DFT results

Ce-Gd-Th compound Ce2GdTh6 (#107) | r2SCAN | unit cell volume 572.9 Å³ | number of formula units Z 2
Cs3Co2Fe2O8 (P2) | r2SCAN+U | conventional cell volume (Z = 1) 288.4 Å³
LaLuN2 (P4/mmm) | r2SCAN | cell volume V (4 atoms) 64.33 Å³
sodium silver aluminum fluoride (NaAg2AlF6) (#225) | r2SCAN | unit cell volume (40 atoms) 490.1 Å³
ytterbium silicide (YbSi) (#63) | PET-OMat-S (machine-learned potential) | unit cell volume 164.7 Å³ | number of formula units Z 4 | volume per atom 20.58 Å³
low-temperature phase manganese bismuthide | r2SCAN+rVV10 | volume of the unit cell 95.12 Å³ | number of atoms in the cell 4
nickel niobium oxide (Ni2NbO5) (#60) | r2SCAN+U | cell volume (64 atoms) 678.4 Å³ | volume per atom 10.60 Å³
W2CSi (#44) | vdW-DF2 | unit cell volume 110.7 Å³ | number of atoms in the cell 8
cesium barium fluoride (Cs3BaF5) (#187) | r2SCAN | cell volume 216.6 Å³ | number of formula units Z 1
barium calcium bromide (Ba2CaBr6) (#189) | r2SCAN+rVV10 | unit-cell volume (9 atoms) 276.1 Å³
CaHfN2O8 (P-3) | r2SCAN | cell volume V (12 atoms) 129.6 Å³
bismuth sulfide (Bi2S5) (#2) | r2SCAN+rVV10 | unit cell volume (Z = 4) 680.4 Å³
Pd3Mg (I4/mmm) | HSE12s | unit cell volume (8 atoms) 122.7 Å³
Ta3W2Ti (Cmm2) | optB88-vdW | cell volume V (12 atoms) 206.1 Å³
Mo-Fe-Pt compound MoFePt6 (#123) | r2SCAN | unit cell volume (8 atoms) 119.8 Å³ | volume per atom 14.97 Å³
magnesium zinc oxide (Mg2Zn3O5) (#160) | PBEsol | unit-cell volume (hexagonal axes) 356.1 Å³ | number of formula units Z 3 | volume per atom 11.87 Å³
potassium sodium sulfide (K5Na3S4) (#121) | r2SCAN | unit cell volume 709.2 Å³ | number of formula units Z 2
Mg2Zn2Te3Se (#115) | r2SCAN | cell volume 233.8 Å³ | number of formula units Z 1
ZnC4N2H4I2 (P21/m) | r2SCAN+rVV10 | cell volume V 426.4 Å³ | number of atoms in the cell 26
nickel vanadium oxide (Ni7V2O11) (#8) | r2SCAN+U | conventional cell volume 390.4 Å³ | number of atoms in the cell 40
Rh-Sn-Pb compound Rh4Sn3Pb5 (#215) | HSE06 | unit cell volume (12 atoms) 272.7 Å³
SiO2 (silicon(IV) oxide) (#33) | PBEsol | unit cell volume (12 atoms) 180.7 Å³ | volume per atom 15.06 Å³
AlPSe4 (#82) | PET-OMAD-S (machine-learned potential) | unit cell volume 304.2 Å³ | number of atoms in the cell 12
face-centered cubic copper | SevenNet-l3i5 (machine-learned potential) | unit cell volume (4 atoms) 47.16 Å³